Computed values

Calculations on non-crystalline Se53Ge27Sb11As9 with a learned potential yield a density of 4.632 g/cm³, a number density of 34.181 atoms/nm³ and a mean coordination of 2.797. Calculations on CaInSe2 (P4/mmm) with r2SCAN+rVV10 yield a wavelength (dip in reflectance) of 720 nm and a reflectance (dip in reflectance) of 5 %. Calculations on Sr3Au3Al (C2/m) with r²SCAN yield a mean Bader charge (Sr) of 1.35 e, a mean Bader charge (Au) of -1.73 e and a mean Bader charge (Al) of 1.16 e. With r²SCAN, we obtain for Ba3LaRhO6 (R-3c) (at 600 K) a lattice thermal conductivity within one 100 nm grain (a) of 1.7 W/(m K), a lattice thermal conductivity within one 100 nm grain (b) of 1.7 W/(m K) and a lattice thermal conductivity within one 100 nm grain (c) of 2.5 W/(m K).